DFT results

| crystal | space group | method | result |
|---|---|---|---|
| K3Nd3PaS8 | R-3m | r2SCAN+rVV10 | site moments without 4f moments (Pa) 0.90 μB |
| perovskite PrMnO3 | - | r2SCAN | site moments without 4f moments (Mn) 3.39 μB |